Simulation summary

* Li3Ni4Al9 in Pm-3m: DFT-PBE E_form -0.39 eV per atom
* MoAlSi in P3_212: PET-OMAD, Reuss's bound at 300 K (on a structure that the potential relaxed and DFT didn't) Reuss bulk modulus at 300 K from a machine-learning interatomic potential 168 GPa
* alpha-boron oxide: DFT-HSE06 calculated E_g^dir 8.77 eV
* half-Heusler LuPtSb in F-43m: DFT-PBEsol E_form -1.18 eV per atom